DFT results

Ba2Rh2Cu [Immm, #71] by DFT-r2SCAN → Re ε_r at 633 nm wavelength 2.9, ε_2 at 633 nm 17
Ga4Al2P3As3 [P-4m2, #115] by rVV10 → directionally averaged hole effective mass (harmonic mean) 0.192 m_0
(100) In2Al3Sb5 surface [I-4m2, #119], 8.9 Å film by AM05 → surface electron affinity 3.76 eV
AuAsSe [Pca2_1, #29], at 600 K by r2SCAN+rVV10 → median velocity of phonons carrying heat along the worst-conducting direction 0.93 km/s, median phonon lifetime (heat-carrying modes, minimum-κ direction) 37 ps
Sr2ZnGe2OS6 [P-421m], (110) surface, ending in half a plane of Zn over 2 S by DFT-r2SCAN → E_surf 0.58 J/m^2
KAuSe2 [P4/mbm, #127], free carriers (electrons) by HSE06 + spin-orbit coupling → thermoelectric power at 900 K and a carrier density of 1e+18 cm⁻³ -779 uV/K, thermoelectric power at 900 K and a carrier density of 1e+19 cm⁻³ -581 uV/K, thermoelectric power at 900 K and a carrier density of 1e+20 cm⁻³ -383 uV/K, thermoelectric power at 900 K and a carrier density of 1e+21 cm⁻³ -188 uV/K
SrIn(BO3)2 [R-3] by DFT-HSE06 → calculated band gap 0.00 eV
AuRh(SO4)2 [C2/m, #12] by DFT-r2SCAN → electric field gradient V_zz at Rh 2.92 ×10²¹ V/m², η_Q(Rh) 0.33, electric field gradient V_zz at S 1.62 ×10²¹ V/m², η_Q(S) 0.51, absolute value of eQV_zz/h at the sulfur nucleus 2.71 MHz, highest-frequency S NQR line 1.41 MHz
ScMgCu10 [Pmmm, #47] by DFT-r2SCAN → volume-normalized absorption cross section of a small nanosphere in water (400–700 nm) 21 μm²/μm³, volume-normalized absorption cross section of a small nanosphere in water (700–1350 nm) 3.2 μm²/μm³
film of Ir(100) on CdZnTe2(001) [zincblende (100)] by r2SCAN+rVV10 → shortest interatomic distance across the interface 2.49 Å, interfacial dipole energy 1.11 eV
C14H8Cl2N4O2 [C2/m, #12] by r2SCAN + spin-orbit coupling → spin-orbit-induced spin splitting in the valence band 0.00 meV, linear-in-k valence-band spin-splitting parameter 0.00 eV Å, spin-orbit-induced spin splitting in the conduction band 0.00 meV, linear spin-splitting coefficient of the conduction band 0.00 eV Å
Ca3Ta2O8 [C2/c, #15] by DFT-HSE06 → calculated band gap 5.87 eV